Simulation summary

Tl2AgCuTe2 (space group Pmn21)
functional: r²SCAN
total magnetic moment per atom: 0.00 μB/atom